crystal & symmetry & case & method & (10-10) out-of-plane strain [%] \\
\hline
CdHgSTe & #160 & biaxial ε∥ = -1.2%, (10-10) plane & r2SCAN & 1.365 \\